Ir1 Pt1 Rh1 Y3 Zn3 [P3], neutral V(Y), pure-element reservoirs, 27-atom supercell / LDA (remark: doubtful: it includes the strain energy of another functional's geometry) / formation energy E_f: 4.89 eV
NaLaTi2O6 [R3], neutral Ti vacancy (site 1 of 2), 40-atom cell, from the pure elements / SevenNet-l3i5 (machine-learned potential) / formation energy E_f: 14.28 eV
C2H10Ce2F10N2 [C2/c], neutral V(H), 8f position, fractional coordinates 0.06, 0.02, 0.64, hydrogen-rich environment / r2SCAN+rVV10 / formation energy E_f: 0.56 eV
magnesium chromium phosphide MgCr6P4 [P-6m2], neutral Cr(P) (9-fold site), pure-element reservoirs, 33-atom supercell / r²SCAN (remark: doubtful: it includes the strain energy of another functional's geometry) / formation energy E_f: 3.59 eV
Zr6AgIn [Pm-3], neutral Zr vacancy, 32-atom cell, from the pure elements / r²SCAN / formation energy E_f: 2.47 eV
monticellite (CaMgSiO4) [Pnma], neutral Si vacancy, Si-rich / r²SCAN / formation energy E_f: 13.05 eV
Mo1 S6 Te2 W3 [P-6m2], neutral Mo(W) (next to 6 Te), pure-element reservoirs, 36-atom supercell / rev-vdW-DF2 / formation energy E_f: -0.64 eV
Ca2GaAl2 intermetallic [C2/m], neutral Ga(Al) (9-fold site), pure-element reservoirs, 30-atom supercell / HSE (remark: doubtful: it includes the strain energy of another functional's geometry) / formation energy E_f: -0.51 eV
La2Ru3Co [R-3m], neutral La-on-Co antisite, 24-atom cell, from the pure elements / GGA-PBEsol / formation energy E_f: 1.05 eV
zirconium titanium niobium nitride Zr2Ti2NbN5 [R3m], neutral Nb(Zr) (site 1 of 2), pure-element reservoirs, 40-atom supercell / r²SCAN / formation energy E_f: 1.30 eV
hafnium titanium indium nitride HfTiInN [P-3m1], neutral V(N), nitrogen-rich environment / r²SCAN / formation energy E_f: 4.49 eV
Hf4 Se6 Te4 Zr1 [P3m1], neutral Se(i), pure-element reservoirs, 45-atom supercell / SevenNet-0 (machine-learned potential) (remark: doubtful: it includes the strain energy of another functional's geometry) / formation energy E_f: 0.83 eV
Sc3Ir2NiSn3 intermetallic [P31m], neutral Sn(Ir), pure-element reservoirs, 27-atom supercell / BEEF-vdW (remark: doubtful: it includes the strain energy of another functional's geometry) / formation energy E_f: 2.23 eV
hafnium zirconium nickel silicide Hf2ZrNi4Si4 [C2/m], neutral Si(i), pure-element reservoirs, 33-atom supercell / BEEF-vdW (remark: doubtful: it includes the strain energy of another functional's geometry) / formation energy E_f: 3.24 eV
Li1 Sb1 Se2 [C2/c], neutral V(Se), selenium-rich environment / r2SCAN+rVV10 / formation energy E_f: 1.47 eV
molybdenum diphosphide [Cmc21], neutral V(Mo), molybdenum-rich environment / r²SCAN / formation energy E_f: 3.82 eV